Simulation summary

Mn$_3$Ni$_3$SbAs$_2$ [#119] was studied in r2SCAN, where its calculated E$_g$ equals 0.0 eV.
Within PBE, Ta$_5$Os$_2$B$_4$ [#71] is found to have a mean atomic volume of 13 Å³ per atom.